Within DFT-HSE06, Ir2Pt (space group Pnma, No. 62) is found to have a unit cell volume (Z = 4) of 172.3 Å³. Within DFT (LDA), ScZrW4 (space group F-43m, No. 216) is found to have a cell volume of 423.4 Å³, a number of atoms in the cell of 24 and a volume per atom of 17.64 Å³. Within DFT-PBE, VZn3 (space group Pm-3m) is found to have a unit cell volume (4 atoms) of 55.92 Å³. Ag2ZnZr2F14 (space group C2/m) was studied in DFT-r2SCAN, where its cell volume (38 atoms) equals 547.6 Å³.